Calculated properties

Q: What does r2SCAN meta-GGA give for intermetallic La$_{2}$MgCo in P4/mmm, no. 123?
A: The E_above_hull is 53 meV per atom, the atomization energy per atom is 3.62 eV per atom, the DOS(E$_{F}$) is 0.64 per eV per atom, the unrenormalized Sommerfeld coefficient γ$_{0}$ is 6.04 mJ/(mol K²) and the calculated density is 5.47 g/cc.

Task: estimate the r2SCAN meta-GGA result for Pd17Se15 in Pm-3m.
Answer: isochoric heat capacity C$_{V}$ at T = 50 K 278 J/(mol K), isochoric heat capacity C$_{V}$ at T = 100 K 547 J/(mol K), isochoric heat capacity C$_{V}$ at T = 200 K 717 J/(mol K), isochoric heat capacity C$_{V}$ at T = 298 K 762 J/(mol K), isochoric heat capacity C$_{V}$ at T = 600 K 787 J/(mol K) and isochoric heat capacity C$_{V}$ at T = 1000 K 794 J/(mol K)

Q: What does r2SCAN meta-GGA give for intermetallic CaMgPt$_{4}$ in F$\bar{4}$3m, no. 216?
A: The E_above_hull is 59 meV per atom, the atomization energy per atom is 5.23 eV per atom, the DOS(E$_{F}$) is 1.00 per eV per atom, the unrenormalized Sommerfeld coefficient γ$_{0}$ is 14.16 mJ/(mol K²), the calculated density is 13.05 g/cc and the formation energy with SOC is -0.800 eV per atom.

Task: estimate the r2SCAN meta-GGA result for CdAlPSe in R3m, no. 160.
Answer: min. optical phonon freq. at Γ (imag. as negative) 65.00 cm⁻¹, average linear thermal expansion coefficient at 300 K 4.716 ppm/K, in-plane (⊥ c) coefficient of linear thermal expansion at 300 K 4.573 ppm/K, linear thermal expansion coefficient parallel to the c axis at 300 K 5.004 ppm/K, Grüneisen constant γ at 300 K 0.627 and C$_{p}$(300 K) 90.08 J/(mol K)

Q: What does r2SCAN meta-GGA give for intermetallic Sc$_{2}$FeAu in P4/mmm, no. 123?
A: The E_above_hull is 126 meV per atom, the atomization energy per atom is 4.45 eV per atom, the DOS(E$_{F}$) is 0.91 per eV per atom, the unrenormalized Sommerfeld coefficient γ$_{0}$ is 8.52 mJ/(mol K²), the calculated density is 7.99 g/cc and the formation energy with SOC is -0.438 eV per atom.

Q: What does r2SCAN+rVV10 give for TiS$_{3}$ (titanium trisulfide) in P2$_{1}$/m, no. 11?
A: The S$_{vib}$(50 K) is 6.0 J/(mol K), the S$_{vib}$(100 K) is 24.8 J/(mol K), the S$_{vib}$(200 K) is 66.0 J/(mol K), the S$_{vib}$(298 K) is 98.4 J/(mol K), the S$_{vib}$(600 K) is 162.8 J/(mol K) and the S$_{vib}$(1000 K) is 212.4 J/(mol K).

Q: What does r2SCAN meta-GGA give for intermetallic V$_{2}$FeNi in P4/mmm, no. 123?
A: The E_above_hull is 119 meV per atom, the atomization energy per atom is 4.71 eV per atom, the DOS(E$_{F}$) is 1.01 per eV per atom, the unrenormalized Sommerfeld coefficient γ$_{0}$ is 9.52 mJ/(mol K²) and the calculated density is 7.21 g/cc.

Task: estimate the r2SCAN, harmonic, at constant volume result for scandium zirconium nitride (Sc$_{2}$ZrN$_{3}$) in Immm, no. 71.
Answer: harmonic heat capacity C$_{V}$ at 298 K (r2SCAN) 113.4 J/(mol K)

Task: estimate the r2SCAN+rVV10 result for antifluorite potassium selenide (K2Se).
Answer: S$_{vib}$(50 K) 20.4 J/(mol K), S$_{vib}$(100 K) 55.5 J/(mol K), S$_{vib}$(200 K) 101.7 J/(mol K), S$_{vib}$(298 K) 130.5 J/(mol K), S$_{vib}$(600 K) 182.4 J/(mol K) and S$_{vib}$(1000 K) 220.5 J/(mol K)

Task: estimate the PBEsol+DMFT result for NiGeTe$_{2}$ in P4/nmm, no. 129.
Answer: Sommerfeld parameter γ 5.616 mJ/(mol K²)

Q: What does r2SCAN meta-GGA give for Cu$_{3}$Si (tricopper silicide) in Pmmn, no. 59?
A: The S$_{vib}$(50 K) is 8.8 J/(mol K), the S$_{vib}$(100 K) is 36.4 J/(mol K), the S$_{vib}$(200 K) is 87.2 J/(mol K), the S$_{vib}$(298 K) is 122.8 J/(mol K), the S$_{vib}$(600 K) is 190.0 J/(mol K) and the S$_{vib}$(1000 K) is 240.4 J/(mol K).

Task: estimate the r2SCAN+rVV10 result for amorphous Sn66Si27Zn7 oxide (remark: a learned potential made the glass).
Answer: vibrational entropy at 300 K 2.23 k_B per atom and ZPVE 77.8 meV per atom

Q: What does PBEsol+DMFT give for nickel antimonide (Ni$_{8}$Sb) in I4/mmm, no. 139?
A: The Sommerfeld parameter γ is 69.615 mJ/(mol K²).

Q: What does r2SCAN with the coupling to phonons give for Mo$_{2}$B (dimolybdenum boride) in I4/m, no. 87 (spin-orbit: if heavy)?
A: The r2SCAN electronic specific heat coefficient γ, including any spin-orbit correction is 8.03 mJ/(mol K²).
Measurements on Mo2B (I4/mcm) find a Sommerfeld coefficient of 8.52 mJ/(mol K²).

Task: estimate the PBEsol+DMFT result for CoNi12Cu3 in P4/mmm.
Answer: Sommerfeld parameter γ 261.9 mJ/(mol K²)

Q: What does r2SCAN meta-GGA give for ZnAs2O4 in P42/mbc?
A: The isochoric heat capacity C$_{V}$ at T = 50 K is 29.4 J/(mol K), the isochoric heat capacity C$_{V}$ at T = 100 K is 65.1 J/(mol K), the isochoric heat capacity C$_{V}$ at T = 200 K is 112.0 J/(mol K), the isochoric heat capacity C$_{V}$ at T = 298 K is 136.5 J/(mol K), the isochoric heat capacity C$_{V}$ at T = 600 K is 163.1 J/(mol K) and the isochoric heat capacity C$_{V}$ at T = 1000 K is 170.1 J/(mol K).

Task: estimate the r2SCAN meta-GGA result for intermetallic NbNi$_{2}$Pt$_{8}$ in C2/m, no. 12.
Answer: E_above_hull 47 meV per atom, atomization energy per atom 5.87 eV per atom, DOS(E$_{F}$) 0.95 per eV per atom, unrenormalized Sommerfeld coefficient γ$_{0}$ 24.8 mJ/(mol K²), calculated density 18.11 g/cc and formation energy with SOC -0.295 eV per atom

Q: What does r2SCAN meta-GGA give for intermetallic CoNi$_{2}$Ir in Pmm2, no. 25?
A: The E_above_hull is 40 meV per atom, the atomization energy per atom is 5.27 eV per atom, the DOS(E$_{F}$) is 1.06 per eV per atom, the unrenormalized Sommerfeld coefficient γ$_{0}$ is 10.00 mJ/(mol K²), the calculated density is 13 g/cc and the formation energy with SOC is 0.010 eV per atom.

Q: What does r2SCAN+rVV10 give for KTl2Np3S8 in R3m?
A: The E_above_hull is 121 meV per atom, the atomization energy per atom is 4.58 eV per atom, the DOS(E$_{F}$) is 0.28 per eV per atom, the unrenormalized Sommerfeld coefficient γ$_{0}$ is 9.2 mJ/(mol K²), the calculated density is 5.54 g/cc and the formation energy with SOC is -1.344 eV per atom.

Task: estimate the r2SCAN meta-GGA result for intermetallic Ti$_{4}$TaMn in C2/m, no. 12.
Answer: E_above_hull 40 meV per atom, atomization energy per atom 4.99 eV per atom, DOS(E$_{F}$) 0.74 per eV per atom, unrenormalized Sommerfeld coefficient γ$_{0}$ 10.44 mJ/(mol K²), calculated density 7.47 g/cc and formation energy with SOC -0.009 eV per atom

Task: estimate the r2SCAN+rVV10 result for cesium iridium bromide (Cs$_{2}$IrBr$_{6}$) in Fm$\bar{3}$m, no. 225.
Answer: E_above_hull 0.0 meV per atom, atomization energy per atom 3.17 eV per atom, DOS(E$_{F}$) 0.30 per eV per atom, unrenormalized Sommerfeld coefficient γ$_{0}$ 6.39 mJ/(mol K²), calculated density 5.30 g/cc and formation energy with SOC -1.186 eV per atom

Task: estimate the r2SCAN meta-GGA result for CoPt4Zn in P4/mmm.
Answer: E_above_hull 17 meV per atom, atomization energy per atom 5.11 eV per atom, DOS(E$_{F}$) 0.59 per eV per atom, unrenormalized Sommerfeld coefficient γ$_{0}$ 8.40 mJ/(mol K²), calculated density 17.56 g/cc and formation energy with SOC -0.262 eV per atom

Q: What does PBEsol+DMFT give for intermetallic Ti$_{4}$Fe$_{5}$Al in P4/mmm, no. 123?
A: The Sommerfeld parameter γ is 10.71 mJ/(mol K²).

Task: estimate the r2SCAN meta-GGA result for Ba2Cu3O4Br2 in I4/mmm.
Answer: E_above_hull 1 meV per atom, atomization energy per atom 4.37 eV per atom, DOS(E$_{F}$) 0.12 per eV per atom, unrenormalized Sommerfeld coefficient γ$_{0}$ 3.2 mJ/(mol K²) and calculated density 5.03 g/cc

Q: What does r2SCAN meta-GGA give for intermetallic FePd$_{3}$Pt$_{2}$ in Cmmm, no. 65?
A: The E_above_hull is 0.0 meV per atom, the atomization energy per atom is 4.91 eV per atom, the DOS(E$_{F}$) is 0.71 per eV per atom, the unrenormalized Sommerfeld coefficient γ$_{0}$ is 9.96 mJ/(mol K²), the calculated density is 14.45 g/cc and the formation energy with SOC is -0.180 eV per atom.

Q: What does r2SCAN meta-GGA give for NiGe3P4 in I-42m?
A: The isochoric heat capacity C$_{V}$ at T = 50 K is 32.8 J/(mol K), the isochoric heat capacity C$_{V}$ at T = 100 K is 84.0 J/(mol K), the isochoric heat capacity C$_{V}$ at T = 200 K is 148.0 J/(mol K), the isochoric heat capacity C$_{V}$ at T = 298 K is 172.8 J/(mol K), the isochoric heat capacity C$_{V}$ at T = 600 K is 192.0 J/(mol K) and the isochoric heat capacity C$_{V}$ at T = 1000 K is 196.8 J/(mol K).

Q: What does r2SCAN meta-GGA give for YRu2IrB in P4/mmm?
A: The E_above_hull is 79 meV per atom, the atomization energy per atom is 6.50 eV per atom, the DOS(E$_{F}$) is 0.54 per eV per atom, the unrenormalized Sommerfeld coefficient γ$_{0}$ is 6.35 mJ/(mol K²), the calculated density is 11.23 g/cc and the formation energy with SOC is -0.485 eV per atom.

Q: What does PBEsol+DMFT give for an intermetallic Co$_{3}$Zn(110) slab in P4/mmm, no. 123 (d$_{slab}$ = 5.3 Å)?
A: The Sommerfeld parameter γ is 91.68 mJ/(mol K²).

Q: What does r2SCAN meta-GGA give for intermetallic LaPt$_{4}$Zn in Cmmm, no. 65?
A: The E_above_hull is 0.0 meV per atom, the atomization energy per atom is 5.60 eV per atom, the DOS(E$_{F}$) is 0.42 per eV per atom, the unrenormalized Sommerfeld coefficient γ$_{0}$ is 5.88 mJ/(mol K²), the calculated density is 14.9 g/cc and the formation energy with SOC is -0.878 eV per atom.

Task: estimate the PBEsol+DMFT result for intermetallic Ba$_{2}$Mg$_{4}$CoPt in C2/m, no. 12 (periodic 2/2 multilayer).
Answer: Sommerfeld parameter γ 17.256 mJ/(mol K²)

Task: estimate the r2SCAN meta-GGA result for intermetallic MgFe$_{5}$Rh$_{6}$ in Immm, no. 71.
Answer: E_above_hull 0.0 meV per atom, atomization energy per atom 5.11 eV per atom, DOS(E$_{F}$) 0.53 per eV per atom, unrenormalized Sommerfeld coefficient γ$_{0}$ 15.0 mJ/(mol K²) and calculated density 9.38 g/cc

Q: What does r2SCAN meta-GGA give for intermetallic ZrMn$_{3}$ in R$\bar{3}$m, no. 166?
A: The E_above_hull is 49 meV per atom, the atomization energy per atom is 3.92 eV per atom, the DOS(E$_{F}$) is 0.66 per eV per atom, the unrenormalized Sommerfeld coefficient γ$_{0}$ is 6.20 mJ/(mol K²) and the calculated density is 6.63 g/cc.